| Formula | Symmetry | System | Method | Remark | Result |
|---|---|---|---|---|---|
| AlAs | - | Si–vacancy pair moving on the Al sublattice, -2 charge state | r2SCAN | - | barrier to long-range migration in three dimensions 2.36 eV; highest saddle-point energy for solute jumps 2.36 eV |
| GaN | - | Y–vacancy pair moving on the Ga sublattice, -3 charge state | r2SCAN | - | migration barrier in the (0 0 1) plane 2.50 eV; highest saddle-point energy for solute jumps 0.33 eV; upper-bound migration barrier for 3D percolation 2.63 eV |
| ZnS | - | Mg migration by the vacancy mechanism, zinc-blende, on Zn's site, paired with a vacancy of Zn, charge -2 | RPA+ on HSE06's orbitals | this method missed its lab check | E_mig for diffusion in three dimensions 1.25 eV |
| ZnO | P63mc | Li migration by the interstitial mechanism, wurtzite, charge +1 | r2SCAN | - | [0 0 1] migration barrier 0.64 eV; upper-bound migration barrier for 3D percolation 0.77 eV |
| hexagonal La10Si8O3 | P6/mmm, #191 | migration of the O vacancy, path: the easiest | r2SCAN on a learned potential's paths | - | migration energy 2.21 eV |
| rutile TiO2 | - | migration of the O vacancy, +2 charge state | RPA+ on r2SCAN's orbitals | In 72 sites r2SCAN's value is 1.66 eV, so it may not be converged with the cell's size; not checked against measurements | single-hop energy barrier at the third-shortest hop distance of 2.95 Å 1.89 eV |
| GaAs | - | migration of the Co interstitial, +1 charge state, unpaired electrons: 2 | RPA+ on r2SCAN's orbitals | The search reached its limit of time before it had tried every likely hop, so a lower path is likelier than usual | E_mig for diffusion in three dimensions 0.55 eV |
| SiC | - | As migration by the vacancy mechanism, 3C, on Si's site, paired with a vacancy of Si, charge +1 | r2SCAN | In r2SCAN the search met a form with two or more host atoms on other elements' sites, 2.7 eV under the path's top; The program warned of excitonic_instability at the lowest form or on the highest hop, so an electronic state may not be the lowest; At the highest saddle the closed shell isn't the lowest electronic state; If the spin changes on the way, to 2 unpaired electrons, the barrier in r2SCAN could be as low as 5.59 eV; If the spin changes on the way, to 2 unpaired electrons, the barrier in HSE06 could be as low as 6.25 eV; this method missed its lab check | E_mig for diffusion in three dimensions 6.18 eV |